Q: What does DFT (r2SCAN) give for La on Zr's site next to Nb on Zr's site in monoclinic ZrO2 (space group P21/c)?
A: The (0/-) level relative to the valence band maximum is 3.39 eV and the (-/2-) level relative to the valence band maximum is 3.90 eV.

Task: estimate the hybrid DFT (HSE06) result for As on Te's site in BiSiTe3 (space group R-3).
Answer: (0/-) level relative to the valence band maximum 0.02 eV and (0/-) level's depth below the conduction band minimum 1.22 eV

Task: estimate the hybrid DFT (HSE06) result for P on S's site in HP2-SiS2 (space group P21/c) (site 4e at 0.41 0.14 0.58).
Answer: (+/0) level relative to the valence band maximum 0.81 eV, (+/0) level's depth below the conduction band minimum 3.05 eV, (0/-) level relative to the valence band maximum 2.20 eV and (0/-) level's depth below the conduction band minimum 1.66 eV

Q: What does hybrid DFT (HSE06) give for interstitial W in scheelite SrWO4 (space group I41/a)?
A: The (4+/3+) level relative to the valence band maximum is 1.83 eV, the (4+/3+) level's depth below the conduction band minimum is 4.21 eV, the (3+/2+) level relative to the valence band maximum is 2.49 eV, the (3+/2+) level's depth below the conduction band minimum is 3.56 eV, the (2+/+) level relative to the valence band maximum is 3.55 eV and the (2+/+) level's depth below the conduction band minimum is 2.50 eV.